Computed values

1. WIn₃O₆ [R-3], transition: Néel: HSE06 fit to orders, Monte Carlo Néel temperature T_N from a fit to HSE06 energies of magnetic orderings 399 K